Computed values

According to MACE-MPA-0 (machine-learned potential), K2BaPtO4 (I-4m2) has a formation energy of -1.58 eV/atom.
According to r²SCAN, Ti3Ni2Ru (P4/mmm) has a formation energy of -0.49 eV/atom.
According to PET-OMat-S (machine-learned potential), TiTaNi5Pt (Pmm2) has a formation energy of -0.44 eV/atom.
According to r²SCANh, SrTeO4 (strontium tellurate) (Pbcn) has a formation energy of -1.95 eV/atom.
At the r²SCAN+rVV10 level, a random solid solution of CdZnS (50% Cd) (P6_3mc) shows a formation energy of -0.86 eV/atom.
At the HSE level, Au3TaSSe3 (R3m) (remark: doubtful: it includes the strain energy of another functional's geometry) shows a formation energy of -0.42 eV/atom.
According to GGA-PBEsol, Ti2Pt2GeSn (R3m) has a formation energy of -0.86 eV/atom.
At the SOGGA level, DyYV2O8 (I-4m2) shows a formation energy of -3.01 eV/atom.